crystal & space group & functional & result \\
\hline
monoclinic Ag$_{2}$Se & P2$_{1}$/c, #14 & GGA-PBEsol & unit cell volume (12 atoms) 241.1 Å³ \\
SrCaCu4O4 & I-4m2 & r²SCAN & unit cell volume 278.5 Å³; number of formula units Z 2 \\
rhombohedral NiSc$_{7}$Cl$_{12}$ & R$\bar{3}$, #148 & r2SCAN+U & unit cell volume (hexagonal axes, 60 atoms) 1384 Å³ \\
zinc-blende GaP & F-43m & MACE-MPA-0 (machine-learned potential) & unit cell volume (Z = 4) 167.1 Å³; volume per atom 20.88 Å³ \\
monoclinic RbKHf$_{4}$Sb$_{4}$ON & P2/m, #10 & r²SCAN & unit cell volume (12 atoms) 292.0 Å³ \\
tetragonal BSi$_{2}$As & I$\bar{4}$2d, #122 & MACE-MPA-0 (machine-learned potential) & unit cell volume 258.1 Å³; number of atoms in the cell 16; volume per atom 16.13 Å³ \\
orthorhombic YTi$_{5}$Pt$_{5}$AuSnGe$_{5}$ & Pmm2, #25 & r²SCAN & unit cell volume (18 atoms) 336.6 Å³ \\
Fe2Pt5 & C2/c & r²SCAN & unit cell volume 410.5 Å³; number of atoms in the cell 28 \\
Ba2CaTe3 & Fddd & r2SCAN+rVV10 & unit cell volume 3771 Å³; number of atoms in the cell 96 \\
Mn2Co3Pt & Cmmm & SevenNet-0 (machine-learned potential) & unit cell volume (Z = 2) 145.6 Å³ \\
orthorhombic Ca$_{3}$TaN$_{3}$ & Cmcm, #63 & PET-MAD-S 1.6 (machine-learned potential) & unit cell volume 471.8 Å³; number of formula units Z 4 \\
Ir2NiGa & P4/mmm & OFR2 & unit cell volume 51.75 Å³; number of atoms in the cell 4 \\